DFT results

Compound & Symmetry & System & Functional & Charge-state transition level (2+/1+) referenced to the VBM [eV] & Charge-state transition level (2+/1+) under the CBM [eV] & Charge-state transition level (1+/0) referenced to the VBM [eV] & Charge-state transition level (1+/0) under the CBM [eV] \\
\hline
Sn2TeSe6 & C2/m & Sn self-interstitial & HSE & 0.57 & 0.03 & 0.59 & 0.00 \\